Calculated properties

H2SeSi [I-4] | r2SCAN+D4 | volume per atom 19.2 Å³/atom
RbTaMoO6 [Cc] | r²SCAN | volume per atom 15.8 Å³/atom
LiO2Ta [R3m] | r²SCAN | max. k_t² 2.5 % | largest d33 over all crystal orientations 12.9 pC/N | maximum longitudinal piezoelectric stress coefficient 0.95 C m⁻² | max. clamped-film piezoelectric constant e31,f 1.44 C m⁻² | g33,max 92.7 mV m/N | (e31,f²/ε)_max 13.8 GPa
AgNa3S2 [Ibam], gap: HSE06, wavelength: 2000, thickness: 500 | r2SCAN+rVV10 | calculated Kane parameter Ep for the transition across the lowest direct bandgap 0.00 eV
B12Be3Mg5 [P2/m] | GGA-PBE | shear modulus 115 GPa | Young's modulus E 273 GPa
ScCr(BO3)2 [R-3] | r²SCAN | magnetization M 0.30 μB/atom
potassium iodide (KI) [Fm-3m] | GGA-PBEsol | bulk modulus B 13 GPa [measured: bulk modulus 12.15 GPa (rock salt, single crystal, 298 K, adiabatic, ultrasonic pulse)]
ordered Cs0.5Na0.5Sn [P21/c] | r²SCAN | magnetization M 0.00 μB/atom